Computed values

r2SCAN+rVV10 gives I-4 Cu2ZnSnS4(100) on F-43m ZnS(100) a shortest film–substrate distance of 2.26 Å.
r2SCAN+rVV10 predicts that NaLuS2(10-14) covered by SiO2(001) (I-42d) has a shortest film–substrate distance of 2.06 Å.
r2SCAN+rVV10 predicts that Bi2Te2S(0001) covered by TiH2(101) has a shortest film–substrate distance of 2.62 Å.
r2SCAN+rVV10 gives ZrSiO4(100) covered by Hf(10-11) a shortest film–substrate distance of 2.09 Å and an interfacial dipole energy of 0.06 eV.